Calculated properties

* CsTaMoO6 (Imma): r2SCAN energy above hull 0.0 meV/atom, cohesive energy 6.07 eV/atom, density 6.00 g/cm³, formation energy with spin-orbit coupling -2.589 eV/atom
* Fe3Mn2NbO24P6 (R3): r²SCAN+U energy above hull 7 meV/atom, density 3.46 g/cm³
* CCl3F (Pbca): r²SCAN+rVV10 energy above hull 20 meV/atom, cohesive energy 3.23 eV/atom, density 2.15 g/cm³
* CaAu2F8 (P4/mcc): r2SCAN energy above hull 0.0 meV/atom, cohesive energy 3.53 eV/atom, density 5.49 g/cm³, formation energy with spin-orbit coupling -2.096 eV/atom